DFT results

[SevenNet-0 (machine-learned potential)] ceria (CeO2) (Fm-3m): lowest q = 0 optical phonon frequency ν_opt (minus sign if imaginary) = 226.1 cm^-1
[DFT-PBEsol] wurtzite ZnSe: lowest q = 0 optical phonon frequency ν_opt (minus sign if imaginary) = 53.22 cm^-1, isotropic average of the lattice thermal conductivity tensor at 300 K = 16.76 W/m-K, phonon thermal conductivity perpendicular to the c-axis at 300 K = 16.47 W/m-K, lattice contribution to the c-axis thermal conductivity at 300 K = 17.34 W/m-K, average κL at 300 K (isotopically pure) = 17.53 W/m-K; vs lab value: ZnSe (F-43m): thermal conductivity 0.19 W/(cm K), or 19 W/(m K) (300 K, lattice part); ZnSe (sphalerite, F-43m): thermal conductivity 19 W/(m K)